* ZrV2Pd8 (C2/m): r²SCAN total magnetic moment per atom 0.00 μB per atom
* ZrSi2/Si(001) contact, with segregated Ag: r2SCAN with HSE06 band edges (remark: this method failed its lab check) n-type barrier height 0.17 eV, p-type barrier height 0.95 eV
* RbK3Cd2Sn2 (Pm): r²SCAN effective hole mass 6° away from the [10−1] direction 0.52 m₀, hole effective mass along b 0.97 m₀, effective hole mass 8° away from the [101] direction 2.6 m₀
* Ta2Ru4CdSn (I41/amd): r2SCAN+rVV10 average volume per atom 15.6 A^3/atom
* RbHg5Cl11 (C2/m): r2SCAN+rVV10 Vzz(Rb) -3.46 ×10²¹ V/m², ηQ(Rb) 0.59, Rb quadrupolar coupling constant CQ (absolute value) 11.2 MHz, max. NQR freq. (Rb) 5.90 MHz
* BaRh2Ga5 (Immm): r²SCAN reflectance at a wavelength of 450 nm 48 %, reflectance at a wavelength of 550 nm 57 %, reflectance at a wavelength of 633 nm 60 %, reflectance at a wavelength of 650 nm 61 %
* Rb2NiBr5 (I4mm): r2SCAN+U+rVV10 site-projected magnetic moment of Ni 1.28 μ_B
* cubic K2Se(111)/cubic SrTiO3(100) heterojunction: r2SCAN+rVV10 with HSE06 band edges valence-band edge of K2Se above that of SrTiO3 1.74 eV, conduction-band edge of K2Se above that of SrTiO3 1.37 eV
* CaMg2SnCl8 (P2/m): HSE calculated Eg^dir 4.45 eV, calculated Eg^SOC 4.25 eV, calculated minimum direct band gap with spin-orbit coupling 4.32 eV
* Ta2FeNi (Amm2), 57Fe Mössbauer resonance: r²SCAN δIS (Fe, rel. to α-Fe) -0.39 mm/s, Fe quadrupole splitting 0.85 mm/s, Vzz(Fe) 4.93 ×10²¹ V/m², ηQ(Fe) 0.49
* AgBiF4 (P4/mmm), V on Bi's site: r2SCAN with HSE06 band edges (remark: further charges may be stable) number of unpaired electrons in the +2 charge state 0.00, number of unpaired electrons in the +1 charge state 1, number of unpaired electrons in the 0 charge state 2
* ordered In0.5Ga0.5Br2 (P2/c): r2SCAN+rVV10 Br 4p PDOS per atom integrated over occupied states 5.3, occupied Br 4p band center relative to the valence band maximum -2.24 eV
* monoclinic SiAs, point defect Te_As, 4i site, fractional coordinates 0.04, 0, 0.32, growth regime where this defect forms most readily: r2SCAN+rVV10 with HSE06 band edges formation energy E_f of the defect with charge +1 for a Fermi level at the top of the valence band 0.05 eV, formation energy E_f of the defect with charge -1 for a Fermi level at the top of the valence band 2.43 eV
* SrAl2O4 (P63), point defect La_Sr, lattice site 2a (0 0 0), growth environment most favourable for its incorporation: r2SCAN with HSE06 band edges (remark: further charges may be stable) formation energy E_f of the defect with charge +1 for a Fermi level at the top of the valence band -3.90 eV
* NaLaSe2 (P-3m1): mBJ harmonic average of the effective mass of holes over crystal directions 0.870 m₀
* CaCuSbTe3 (P21/m): HSE calculated band-gap energy 1.20 eV
* Ca2Ru2Ga3 (C2/m): r²SCAN lightness (L*) 76, a* 2, b* coordinate in CIELAB colour space 8, C*ab 9
* NaCdGe (P21/c): r²SCAN total magnetic moment per atom 0.00 μB per atom
* SrMg2Au4Zn (R-3m): r²SCAN elastic stiffness C11 117 GPa, elastic stiffness C12 52.6 GPa, elastic stiffness C13 51.6 GPa, elastic stiffness C33 76.1 GPa, elastic stiffness C44 21.0 GPa, elastic stiffness C14 -11.7 GPa
* PbZr0.5Ti0.5O3/CaHf0.5Sn0.5O3 on YLuO3(001): a dielectric-dependent hybrid + spin-orbit coupling (remark: this method failed a lab check: barrier for electrons) conduction-band edge of CaHf0.5Sn0.5O3 above that of PbZr0.5Ti0.5O3 1.79 eV
* Cd2SrS3 (Immm): SOGGA11 (remark: without LO-TO splitting) ω_max(Γ) 275 cm-1
* BaCu5AgP2 (P4/mmm): r²SCAN bare intraband plasma frequency ħω_p 4.29 eV, minimum principal-axis bare plasma energy ħω_p,min 3.71 eV, lowest plasmon frequency 12.25 eV, solar-weighted absorptance of an optically thick sample 52 %, visible light transmission (VLT) through a 10 nm film 35 %, width of the photon-energy range with hyperbolic dispersion 0.00 eV
* BaZr(BO3)2 (R-3), N on O's site: r2SCAN with HSE06 band edges zero-phonon line energy E_ZPL for capture of an electron by the defect with charge 0 3.60 eV, E_rel (e⁻ capture at q = 0) 1.41 eV, mean phonon energy Eph for capture of an electron by the 0 charge state 76 meV, Huang–Rhys factor S (lower bound, electron capture, q = 0) 18.4, classical activation energy for non-radiative electron capture by a centre of charge 0 0.85 eV, free-to-bound emission peak (radiative electron capture, initial q = 0) 2.19 eV
* Y2AgZn2 (C2/m): r²SCAN bare intraband plasma frequency ħω_p 2.79 eV, minimum principal-axis bare plasma energy ħω_p,min 2.27 eV, lowest plasmon frequency 12.24 eV, −Re(ε)/Im(ε) at a wavelength of 633 nm 0.76, solar-weighted absorptance of an optically thick sample 36 %, visible light transmission (VLT) through a 10 nm film 38 %
* Rb2Ac2NpS6 (C2/m): r2SCAN+rVV10 shifted to the HSE06 gap zero-frequency electronic refractive index 2.03, optical permittivity ε_opt 4.11, index of refraction at 589 nm 2.10, long-wavelength Δn 0.137, Δn(589 nm) 0.165, Vd 17
* MgGaAlO4 (P4122): r²SCAN ordinary refractive index 1.800, n (E ∥ c) 1.800
* Sr2MgSbO6 (Fm-3m): r²SCAN normalized volume derivative of the magnetic moment, (V/M)(dM/dV) 0.21, inverse volume compressibility 131 GPa
* rutile VO2: r²SCAN (remark: without LO-TO splitting) ω_max(Γ) 645 cm-1 [measured: VO2 (low-temperature phase, P21/c): highest zone-centre phonon = 710 cm⁻¹ (infrared-active, E perpendicular to a_m, infrared spectroscopy)]
* Cu2CrInO4 (C2/m): TM (remark: not the ground state) calculated band-gap energy 0.78 eV
* Sc2PdGa2 (C2/m): r²SCAN ρλ figure of merit along the worst transport axis 43.4 ×10⁻¹⁶ Ω m²
* WPt2Au (P4/mmm): r²SCAN bare intraband plasma frequency ħω_p 6.07 eV, minimum principal-axis bare plasma energy ħω_p,min 5.62 eV, −Re(ε)/Im(ε) at a wavelength of 633 nm 0.29, solar-weighted absorptance of an optically thick sample 34 %, visible light transmission (VLT) through a 10 nm film 18 %, width of the photon-energy range with hyperbolic dispersion 0.00 eV
* Ba2CaTaO6 (C2/m): r²SCAN Ta–O nearest-neighbor distance 1.99 Å, Ca–O nearest-neighbor distance 2.29 Å, Ba–O nearest-neighbor distance 2.75 Å